First-principles data

When TaMnTe4 (space group P2/m) is calculated with LDA, the total magnetic moment is 3.42 μB per formula unit.

When NaMn3Te4 (space group P6_3/mmc) is calculated with r²SCAN (remark: the magnetic order is undecided), the total magnetic moment per formula unit is 0.00 μB.

When VPd3 (space group P6_3/mmc) is calculated with LDA (remark: other calculations of this phase find no net moment), the total spin moment is 1.08 μB per formula unit.

We ran r2SCAN+U on Ca2Mn2Si3O12 (space group I4_1/acd) and found that its total spin moment is 0.00 μB per formula unit.

We ran r2SCAN+rVV10 on La2AcWO6Cl3 (space group P2_1/m) and found that its total magnetic moment per formula unit is 0.00 μ_B.

We ran r2SCAN+rVV10 on Li2TiAs2 (space group P-3m1) and found that its total spin moment is 0.00 μB/formula unit.

When LiMn14S14I (space group I-4) is calculated with HSE, the magnetic moment is 0.00 μB per formula unit.

We ran GGA-PBEsol on Pd2HgZn (space group P4/mmm) and found that its magnetic moment per formula unit is 0.00 μB.

When CuBe5O6 (space group P4_2/mmc) is calculated with r2SCAN+U, the net moment per formula unit is 0.00 μB.

We ran r²SCAN on gamma-Ni2SiO4 and found that its total magnetic moment per formula unit is 0.00 μB.

When ScMgCo4 (space group F-43m) is calculated with r²SCAN, the net moment per formula unit is 5.63 μB.

When SbICl2 (space group P21/m) is calculated with HSE06+D3, the magnetic moment is 0.00 μB/formula unit.

We ran r²SCAN on LiFePb2O6 (space group I4/m) (remark: another spin order may be lower) and found that its total magnetic moment is 1.84 μB/formula unit.

When AgGeSiTe4 (space group P1) is calculated with r2SCAN+rVV10, the total magnetic moment per formula unit is 0.00 μ_B.

We ran r2SCANh on TlSe-type TlInS2 (space group I4/mcm) and found that its magnetic moment is 0.00 μB per formula unit.

When TiVO4 (space group Cmmm) is calculated with optB88-vdW, the total spin moment is 1.00 μB/formula unit.

When RuCo (space group P-3m1) is calculated with GGA-PBE (remark: another spin order may be lower), the magnetic moment per formula unit is 1.44 μB.

We ran BLYP+U on HoCo3Cu2 (space group P6/mmm) (remark: another spin order may be lower) and found that its magnetic moment is 7.50 μB/formula unit.

We ran r2SCAN+rVV10 on rock salt MnS and found that its magnetic moment is 0.00 μB/formula unit.

We ran GAM on UNiGa (space group P-62m) (remark: other calculations of this phase find no net moment) and found that its total magnetic moment is 2.49 μB/formula unit.

When Sr6Zn5 (space group Immm) is calculated with r²SCAN, the net moment is 0.00 μB/formula unit.

When NiAuSn2 (space group P-3m1) is calculated with r²SCAN, the net magnetic moment is 0.00 μB/formula unit.

When Hf4Ge5Sb3 (space group P4mm) is calculated with r²SCAN, the total moment μ_tot is 0.00 μB per formula unit.

We ran r²SCAN on Y3S4 (space group P6_3/m) and found that its magnetic moment is 0.00 μB per formula unit.